crystal  symmetry  method  volume [Å³/atom]
trigonal Nb2TeSe3  #156  BEEF-vdW  24.3